DFT results

Li4 Ni5 O10 in P-1, #2 was studied in r²SCAN+U, where its energy above hull equals 17 meV/atom and its density equals 4.81 g/cm³.

Within r²SCAN+rVV10, As1 Bi1 La1 Y1 in R3m, #160 is found to have an interband ε2 (0.5 eV) of 3.2, an interband ε2 (0.75 eV) of 7.8, an interband ε2 (1 eV) of 13, an interband ε2 (1.25 eV) of 14, an interband ε2 (1.5 eV) of 12 and an interband ε2 (2 eV) of 8.8.

Within r2SCAN meta-GGA, Ir1 La2 Ni3 P4 in P-4m2, #115 is found to have a log moment slope with log volume of 1.20 and a hydrostatic bulk modulus of 145 GPa.

Within r2SCAN meta-GGA, B1 Ir1 Pd1 in Fdd2, #43 is found to have a density of 13.82 g/cm³, an energy above competing phases of -52 meV/atom, a cohesive energy of 6.09 eV/atom and a states at Fermi level of 0.41 per eV per atom.

Hf3 Sc1 Zr6 in C2/m, #12 was studied in r2SCAN meta-GGA, where its plasma frequency equals 1.98 eV, its rms Fermi velocity equals 1.96 ×10⁵ m/s, its resistivity times mean free path equals 26.9 ×10⁻¹⁶ Ω m², its lowest plasma frequency equals 1.54 eV, its highest plasma frequency equals 2.54 eV and its resistivity times mean free path along best axis equals 18.5 ×10⁻¹⁶ Ω m².

La2YScBi4 in P2/m was studied in HSE06 hybrid DFT, where its calculated band gap with spin-orbit coupling equals 0.00 eV.

Within r2SCAN meta-GGA, Ni1 O1 S2 Sr1 in Cmcm, #63 is found to have a volume of 17.1 Å³/atom.

Within r²SCAN+rVV10 shifted to the HSE06 gap, As1 S1 Se1 in C2/m, #12 is found to have a refractive index at 589 nm (at 6° from a) of 3.50, a refractive index at 589 nm (nearly perpendicular to the ab plane) of 6.00 and a refractive index at 589 nm (along b) of 6.31.

Within r2SCAN meta-GGA, Hf2 Mn3 V1 in R-3m, #166 is found to have a volume of 15.8 Å³/atom.

Within r2SCAN meta-GGA, Cu2 Ga1 Mn1 S4 in I-42m, #121 is found to have a mean on site force constant (Cu) of 80 N/m, a mean on site force constant (Mn) of 127 N/m, a mean on site force constant (Ga) of 164 N/m and a mean on site force constant (S) of 149 N/m.

Within r2SCAN meta-GGA, CaRuO4 in Pbcn is found to have a shear modulus of 22.0 GPa, a Young's modulus of 60.9 GPa, a Poisson ratio of 0.38, a density of 4.32 g/cm³, a hydrostatic bulk modulus of 77.7 GPa and a universal anisotropy index of 4.8.

Ag3 S4 Ta1 in P-43m, #215 (at 300 K) was studied in r²SCAN+rVV10, where its frequency below which heat is carried in 100 nm grains (50%) equals 23 cm-1 and its frequency below which heat is carried in 100 nm grains (90%) equals 50 cm-1.